DFT results

We ran r2SCAN meta-GGA on Au2BaP4 (No. 21) and found that its energy of formation is -0.52 eV/atom. When BaNaP (No. 189) is calculated with r²SCANh, the energy of formation is -1.00 eV/atom. When CRu3Ta (No. 221) is calculated with DFT (PBEsol), the energy of formation is -0.10 eV/atom. When AlGeO5Y (No. 55) is calculated with r2SCAN meta-GGA, the energy of formation is -3.00 eV/atom. When PtInSn (F-43m) is calculated with r²SCAN+rVV10, the energy of formation is -0.56 eV/atom. When ReSc2Tc3 (No. 194) is calculated with r2SCAN meta-GGA, the energy of formation is -0.33 eV/atom. When CClTa (No. 59) is calculated with r²SCAN+D4, the energy of formation is -0.80 eV/atom. We ran r2SCAN meta-GGA on B2O4Pb (No. 148) and found that its energy of formation is -2.23 eV/atom. As measured, B2O4Pb (phase not stated) has a formation enthalpy of -1556 kJ/mol, or -2.304 eV/atom (298 K). We ran r2SCAN meta-GGA on ordered In0.5Al1.5Te3 (No. 1) and found that its energy of formation is -0.52 eV/atom. We ran HSE06 hybrid DFT on Li3PS3Zn3 (No. 36) and found that its energy of formation is -0.91 eV/atom. We ran SCAN on ordered Mo0.5W0.5C (No. 166) (remark: doubtful: it includes the strain energy of another functional's geometry) and found that its energy of formation is 0.28 eV/atom. When Cl6Cs2CuIn (No. 166) is calculated with r²SCAN+rVV10, the energy of formation is -1.72 eV/atom.